Calculated properties

Formula & Symmetry & Case & Functional & Remark & Result & experiment \\
\hline
palmierite-type Ba$_3$P$_2$O$_8$ & - & - & TASK & - & directionally averaged hole effective mass (harmonic mean) 2.327 m_0 & - \\
rhombohedral Ba$_2$MgB$_2$O$_6$ & R-3m & electrons & r2SCAN + spin-orbit coupling & - & Seebeck coefficient S at T = 300 K and doping concentration 1e+18 cm⁻³ -608 μV K⁻¹; Seebeck coefficient S at T = 300 K and doping concentration 1e+19 cm⁻³ -410 μV K⁻¹; Seebeck coefficient S at T = 300 K and doping concentration 1e+20 cm⁻³ -215 μV K⁻¹; Seebeck coefficient S at T = 300 K and doping concentration 1e+21 cm⁻³ -53 μV K⁻¹ & - \\
monoclinic C$_{12}$H$_{17}$OP & P2$_1$ & - & r2SCAN+rVV10 & - & mean Bader basin volume V$_{Bader}$ of C 10.6 Å^3; mean Bader basin volume V$_{Bader}$ of H 6.6 Å^3; mean Bader basin volume V$_{Bader}$ of P 5.6 Å^3; mean Bader basin volume V$_{Bader}$ of O 19.6 Å^3 & - \\
orthorhombic Sr$_2$BaTe$_3$ & Immm & - & r2SCAN+rVV10 & - & m*$_h$,b 0.59 m_0; m$_h$* along c 0.70 m_0; hole eff. mass (a direction) 0.71 m_0 & - \\
cubic YCa$_3$As$_3$ & P2$_1$3 & at 300 K & r2SCAN meta-GGA & - & κ$_L$ 2.2 W m⁻¹ K⁻¹; lattice thermal conductivity κ$_{pure}$ of isotopically pure material 2.2 W m⁻¹ K⁻¹; phonon thermal conductivity κ$_{ph}$ in grains of size 100 nm 1.9 W m⁻¹ K⁻¹; lattice component of thermal diffusivity 1.4 mm²/s; C$_V$/V 1.58 MJ/(m³ K); heat-capacity-weighted relative anharmonic linewidth (% of phonon frequency) 1.3 & - \\
RuBC & Pmm2 & 1 + 1 superlattice & AM05 & - & near-Fermi-level density of states (DOS, window half-width ≈ 0.4 eV) 0.681 states/eV per atom & - \\
orthorhombic Al$_4$IrTi & Cmmm & - & HISS+SOC & - & calculated VBM–CBM gap 0.00 eV & - \\
Pm-3m FeNi3(110) on P63mc AlN(11-20) & - & - & r2SCAN+rVV10 with HSE06 band edges & this method failed a lab check: a barrier's change between two metals on one substrate & barrier height Φ$_{Bn}$ 3.14 eV; barrier height Φ$_{Bp}$ 2.51 eV & - \\
trigonal TaNpSrO$_6$ & P-31c & - & r2SCAN meta-GGA & - & local magnetic moment on Np 1.81 μ_B; local magnetic moment on O -0.03 μ_B & - \\
phenacite-type MoLi$_2$O$_4$(11-20) slab & - & top layer O, then 2 O & r2SCAN meta-GGA & - & outward shift δz of outer O atoms with respect to mid-slab -0.13 Å & - \\
trigonal RhNaSe$_2$ & P-3m1 & - & r2SCAN meta-GGA & - & rate of change of the band gap with pressure 10.1 meV/GPa; calculated bandgap volume deformation potential α$_V$ -0.60 eV; calculated dE_g^dir/d ln V -0.38 eV; bulk modulus 59.5 GPa & - \\
monoclinic AuCu$_5$ & C2/m & - & r2SCAN meta-GGA & - & lowest zone-center optical phonon frequency (negative if imaginary) 90.48 cm^-1 & - \\
Li3Mn2FeO6 & C2/m & - & r2SCAN+U & - & mean atomic volume 9.1 Å3/atom & - \\
ZnO & I4cm & - & r2SCAN meta-GGA & - & K$_0$ 132 GPa & ZnO (P63mc): bulk modulus = 139.9 GPa (ultrasonics) \\
La2FeGaO6 & P21/c & - & r2SCAN+U & - & K$_0$ 178 GPa & - \\
tetragonal GaCrIr$_2$ & I4/mmm & - & r2SCAN meta-GGA & - & size of the spin moment per chromium atom with spin-orbit interaction included 2.47 μ_B & - \\